Simulation summary

formula & space group & method & remark & result \\
\hline
hexagonal CrMoN₄Ta₂ & P6̄m2 & DFT (PBEsol) & - & unit cell volume 77.95 Å³; number of atoms in the cell 8; volume per atom 9.744 Å³ \\
Mn5Sc2S8 & I4/mmm & DFT (r2SCAN) & - & unit cell volume 551.7 Å³; number of atoms in the cell 30; volume per atom 18.39 Å³ \\
tetragonal Al₂Au₂La & P4/nmm & DFT (r2SCAN) & - & unit cell volume (Z = 2) 208.0 Å³ \\
Ba2ZrS4 & I4/mmm & hybrid DFT (HSE06) & - & unit cell volume 389.3 Å³; number of atoms in the cell 14 \\
orthorhombic Pd₃Ti₅V & Fmm2 & DFT (PBEsol) & - & unit cell volume 548.3 Å³; number of atoms in the cell 36 \\
monoclinic Mg₂SnTe₄Tl₂ & C2/m & DFT (r2SCAN) & - & unit cell volume (18 atoms) 612.3 Å³; volume per atom 34.02 Å³ \\
MoWGe4 & Cmmm & MS-B86bl & - & unit cell volume (12 atoms) 179.5 Å³ \\
cubic AuLiZn₂ & Fm3̄m & DFT (PBE) & - & unit cell volume 242.0 Å³; number of formula units Z 4 \\
tetragonal AsNdOZn & P4/nmm & DFT (r2SCAN) & - & unit cell volume 147.3 Å³; number of atoms in the cell 8 \\
gamma-tritin tetranitride & - & RPBE & - & unit cell volume 779.0 Å³; number of formula units Z 8 \\
LiLaS2 & R-3m & WC & - & unit cell volume (hexagonal axes, 12 atoms) 267.7 Å³; volume per atom 22.31 Å³ \\
orthorhombic FeMnPdPt & Pmmm & PET-OMat-S (machine-learned potential) & not the ground state & unit cell volume (Z = 1) 57.52 Å³ \\
hexagonal As₄CsN₃O₆ & P6/mmm & DFT (PBEsol) & - & unit cell volume (14 atoms) 247.1 Å³; volume per atom 17.65 Å³ \\
tetragonal C₂GeSi & P4̄m2 & PET-OMAD-S+D3(BJ) (machine-learned potential) & - & unit cell volume 43.58 Å³; number of formula units Z 1; volume per atom 10.89 Å³ \\
rock-salt rubidium chloride & - & DFT (r2SCAN) & - & unit cell volume 289.4 Å³; number of atoms in the cell 8; volume per atom 36.17 Å³ \\
monoclinic Ca₃Ce₂N₆Zr & C2/m & DFT (r2SCAN) & - & unit cell volume (24 atoms) 356.2 Å³ \\